r²SCAN gives intermetallic TaNb2Au6 in R-3m a DOS within ~0.2 eV of EF of 0.274 states/eV per atom.